First-principles data

trigonal RuTi₂O₆ (P312, trigonal) by SevenNet-l3i5 (machine-learned potential) -> cell volume 94.71 Å³, number of formula units Z 1, volume per atom 10.52 Å³
orthorhombic Zr₂Zn₃Ga (Pmm2, orthorhombic) by HSE06 hybrid DFT -> unit cell volume 103.6 Å³, number of formula units Z 1, volume per atom 17.27 Å³
Li2ZnThTe4 (P2/m) by CAM-B3LYP -> cell volume V 233.3 Å³, number of atoms in the cell 8
Ga4SiO8 (C2/m) by DFT (PBEsol) -> unit-cell volume 274.2 Å³, number of atoms in the cell 26
hexagonal Ti₃Fe₃Ge₂Si (P6̄2m, hexagonal) by r2SCAN meta-GGA -> volume of the unit cell (Z = 1) 123.3 Å³
triclinic Cu₃NiSiS₅ (P1, triclinic) by r2SCAN meta-GGA -> unit cell volume (Z = 1) 172.8 Å³, volume per atom 17.28 Å³
TaNbTe8 (P422) by DFT (PBEsol) -> cell volume V 283.7 Å³, number of formula units Z 1
rhombohedral Pt₃ISn₂N (R3m, rhombohedral) by DFT (PBEsol) -> unit-cell volume (hexagonal axes, 21 atoms) 431.2 Å³
tetragonal LuTeSe₂O (P4/nmm, tetragonal) by r2SCAN meta-GGA -> volume of the conventional unit cell (10 atoms) 218.1 Å³
cubic Dy₃S₄ (I4̄3d, cubic) by r2SCAN meta-GGA -> conventional cell volume 568.4 Å³, number of formula units Z 4, volume per atom 20.30 Å³
bixbyite In2O3 (Ia-3) by r2SCAN, at 300 K with vibrations -> cell volume V 1058 Å³, number of atoms in the cell 80, volume per atom 13.23 Å³
monoclinic ordered BeSnAs₁.₅P₀.₅ (C2, monoclinic) by HSE06 hybrid DFT -> unit cell volume (16 atoms) 343.5 Å³